Computed values

| formula | space group | case | method | remark | result | lab value |
|---|---|---|---|---|---|---|
| NbNi12Sn3 | P4/mmm | - | r²SCAN | - | width of hyperbolic range 0.00 eV; mean interband ε2 from 800 to 2500 nm 62 | - |
| TiHSeBr | R3m | - | r2SCAN+rVV10 | - | mean electron effective mass 1.40 m_e | - |
| ordered Ba0.5Ca0.5CO3 | P321 | - | r2SCAN shifted to the HSE06 gap | - | refractive index at long wavelengths 1.65; electronic permittivity 2.72; refractive index at 589 nm 1.66; birefringence at long wavelengths 0.153; birefringence at 589 nm 0.160; Abbe number 66 | refractive index 1.527 (paralstonite, at 589 nm, along c) |
| AgZn14Al | Amm2 | - | r²SCAN | - | interband ε2 (3 eV) 9.4; interband ε2 (5 eV) 1.8 | - |
| ordered In0.4Ga0.6N | Imm2 | - | GFN1-xTB (tight binding) | - | lowest optical phonon at the zone centre (negative if imaginary) 69.07 cm⁻¹ | - |
| Zr3O3N2(110) | Cmcm | - | r²SCAN | - | surface ionization energy 5.55 eV | - |
| RhSn2 | I4/mcm | (110) surface, ending in Sn over 2 Rh and, on the other side, ending in 2 Sn over Sn | r²SCAN | - | mean surface energy 0.87 J/m²; mean tensile surface stress averaged over directions 1.5 N/m | - |
| GaAlO3 | Pna21 | N on O's site, site 4a at 0.02 0.68 0.06 | r2SCAN with HSE06 band edges | - | emission width at 300 K (electron capture at charge 0) 0.77 eV | - |
| CaPaUS6 | P-31c | - | r2SCAN+rVV10 | - | electrons per atom (filled shells, Pa 6d) 2.7; electrons per atom (filled shells, Pa 5f) 1.6; band centre from the valence band top (filled shells, Pa 5f) -1.44 eV; electrons per atom (filled shells, U 6d) 2.6; electrons per atom (filled shells, U 5f) 2.8; band centre from the valence band top (filled shells, U 5f) -0.90 eV | - |
| V12CuGa3 | Pmmm | - | r²SCAN | - | mean Bader charge (V) 0.41 e; mean Bader charge (Cu) -1.28 e; mean Bader charge (Ga) -1.20 e | - |
| Mg2Cd3TeS4 | I-4m2 | Te on S's site, site 4f at 0 0.5 0.64, in the growth that favours it most | r2SCAN+rVV10 with HSE06 band edges | - | formation energy with Fermi level at valence band top (charge 0) 0.49 eV | - |
| NiSi | Pmmn | +4.5% shear, axes [010] and [100] | PET-MAD-S 1.6 (machine-learned potential) | - | energy relative to the unstrained cell 7.238 meV/atom; shear stress 4.591 GPa | - |
| Zn8TeSe7 | F-43m | interstitial Se | r2SCAN with HSE06 band edges | - | zero phonon line (electron capture at charge +1) 1.86 eV; relaxation energy (electron capture at charge +1) 0.26 eV; mean phonon energy (electron capture at charge +1) 22 meV; lower bound on the Huang Rhys factor (electron capture at charge +1) 12.2; classical barrier to nonradiative capture (electron capture at charge +1) 2.41 eV; emission peak if radiative (electron capture at charge +1) 1.59 eV | - |
| MoN2 | P6_3/mmc | hydrogen interstitial | r2SCAN with HSE06 band edges | - | transition level above valence band (+1/0) 1.52 eV; transition level below conduction band (+1/0) 0.05 eV | - |
| LiBaVCl6 | P312 | - | r2SCAN+U+rVV10 shifted to the HSE06 gap | - | refractive index at long wavelengths 1.75; electronic permittivity 3.06; refractive index at 589 nm 1.79; birefringence at long wavelengths 0.002; birefringence at 589 nm 0.001; Abbe number 27 | - |
| La2CF2(01-12) | P-3m1 | LaF termination above C, from the bulk band edges | HSE | - | surface electron affinity 1.65 eV | - |
| Pb2TiO4 | I4/mmm | - | HSE | - | calculated smallest direct gap 2.694 eV | - |
| Ba(BF4)F | Pmn21 | - | r²SCAN | signs depend on the cell's orientation | second-harmonic coefficient (d33) 0.27 pm/V; second-harmonic coefficient (d31) -0.15 pm/V; second-harmonic coefficient (d32) -0.05 pm/V | - |
| TaPtZn | P-62m | - | r²SCAN | - | interband ε2 (0.5 eV) 31; interband ε2 (0.75 eV) 24; interband ε2 (1 eV) 33; interband ε2 (1.25 eV) 34; interband ε2 (1.5 eV) 28; interband ε2 (2 eV) 26 | - |
| Ta2PtSe6 | C2/m | - | r2SCAN+rVV10 | - | field gradient Vzz (Ta) 10.3 ×10²¹ V/m²; field gradient's asymmetry (Ta) 0.90; quadrupole coupling size (Ta) 789 MHz; highest NQR line (Ta) 154 MHz | - |
| zinc-blende InP | - | missing phosphorus atom adjacent to selenium on the phosphorus site | r²SCAN | - | binding energy (positive if they attract) (Se_P(+1) + v_P(+1) → Se_P–v_P(+2)) -0.07 eV | - |
| NaSnN | P63mc | - | r2SCAN and r2SCAN+rVV10 | - | refractive indices for light polarised (across c) 2.893; refractive indices for light polarised (along c) 2.306 | - |
| Zr3Rh | P4/mmm | - | r²SCAN | - | volume 20.2 Å³/atom | - |
| NaMnBr4 | C2/c | - | r2SCAN+U+rVV10 | - | nearest neighbours (Mn–Br) 2.47 Å; nearest neighbours (Na–Br) 2.87 Å | - |
| Ba5Al5Bi | P-6m2 | - | r²SCAN | - | wavelength (dip in reflectance) 540 nm; reflectance (dip in reflectance) 46 % | - |
| CrIrAl2 | Fm-3m | - | r²SCAN | - | calculated band gap with spin-orbit coupling 0.00 eV | - |
| ScGeTe | P4/nmm | - | r²SCAN | - | quadrupole coupling size (Ge) 65.7 MHz; highest NQR line (Ge) 10.9 MHz; field gradient Vzz (Te) 13.5 ×10²¹ V/m²; field gradient's asymmetry (Te) 0.00 | - |
| PtTe5 | C2/m | - | r2SCAN+rVV10 | - | plasma frequency 4.74 eV; rms Fermi velocity 8.97 ×10⁵ m/s; resistivity times mean free path 21.2 ×10⁻¹⁶ Ω m²; lowest plasma frequency 2.70 eV; highest plasma frequency 7.18 eV; resistivity times mean free path along best axis 10.1 ×10⁻¹⁶ Ω m² | - |
| amorphous Ni60Fe34Cu6 | - | - | r²SCAN | a learned potential made the glass; some cells are partly ordered; this method failed its lab check | vibrational thermal conductivity at 300 K 1 W/(m K) | - |
| CsCu2OsCl8 | C2/m | - | r2SCAN+rVV10 | - | calculated band gap 0.00 eV | - |
| Sm2ZnAl | Cmmm | - | HSE | - | calculated band gap 0.00 eV | - |
| InNbO4 | P2/c | - | r2SCANh, of the electrons alone, at long wavelengths | - | birefringence 0.100; refractive index 2.141 | - |